PBEsol+DMFT predicts that AgCoRu6 (space group No. 10) has an electronic specific heat coefficient C_el/T of 39.832 mJ/(mol K²). PBEsol+DMFT predicts that Al3Mo2 (space group No. 139) has an electronic specific heat coefficient C_el/T of 6.585 mJ/(mol K²).